Formula  Symmetry  Case  Functional  Remark  Result
Mg2HfZr3In2  Fmmm  -  r2SCAN+SOC  -  density of states within about 0.4 eV of the Fermi level 0.771 states/eV per atom
Cr3Si-type Mo3Al  -  -  rVV10  -  density of states within about 0.4 eV of the Fermi level 0.482 states/eV per atom
Nb3Se4  P6_3/m  -  AM05  -  density of states within about 0.4 eV of the Fermi level 0.466 states/eV per atom
SrPd2Bi  R-3m  P-for-Bi substitution (PBi), 1/8 substitution  r²SCAN  doubtful  density of states within about 0.4 eV of the Fermi level 0.428 states/eV per atom
Ir3PtSn8  Pm-3m  -  GGA-PBEsol  doubtful  density of states within about 0.4 eV of the Fermi level 0.351 states/eV per atom; energy of mixing from PtSn2 and IrSn2 in the Fm-3m structure -18.89 meV/atom
Rh10HfGe5  Pm  -  HSE06  -  density of states within about 0.4 eV of the Fermi level 0.322 states/eV per atom
ZrNH  P4_2/mmc  -  r²SCAN  -  density of states within about 0.4 eV of the Fermi level 0.116 states/eV per atom; energy relative to the F-43m order 270.0 meV/atom
Fe2Pt  Pnma  neutral B in an interstitial position (B_i), 24 atoms per supercell  HSE06  -  density of states within about 0.4 eV of the Fermi level 0.325 states/eV per atom; spin polarisation near the Fermi level -29.38 %; net spin moment of the cell 52.85 μB; largest spin moment on one atom 3.400 μB
AlB7P6As2  P3m1  neutral vacant P site (VP) (site 3 of 6), 48 atoms per supercell  GFN1-xTB (tight binding)  -  density of states within about 0.4 eV of the Fermi level 0.187 states/eV per atom
Mn4Co8SnPb3  Pm-3m  -  r²SCAN  -  density of states within about 0.4 eV of the Fermi level 0.591 states/eV per atom; spin polarisation near the Fermi level -9.92 %; largest spin moment on one atom 3.584 μB
MgSnPbAs2  Cm  -  r²SCAN  -  density of states within about 0.4 eV of the Fermi level 0.217 states/eV per atom; highest zone-centre vibration of the computed cell 204.5 cm⁻¹; energy of mixing from MgSn2As2 and MgPb2As2 in the R-3m structure 3.484 meV/atom
Nb11Ru  Immm  -  WC  -  density of states within about 0.4 eV of the Fermi level 1.121 states/eV per atom
MgAu5As  P4/mmm  -  r²SCAN  -  density of states within about 0.4 eV of the Fermi level 0.352 states/eV per atom
A15 Nb3Sn  Pm-3n  -  r2SCAN-L  -  density of states within about 0.4 eV of the Fermi level 1.190 states/eV per atom
VMoRu6  Amm2  -  HISS  -  density of states within about 0.4 eV of the Fermi level 0.905 states/eV per atom
Zr8RhPd3  P4/mmm  Pt substituting for Pd (site 2 of 2), 1 in 12  r²SCAN  -  density of states within about 0.4 eV of the Fermi level 0.704 states/eV per atom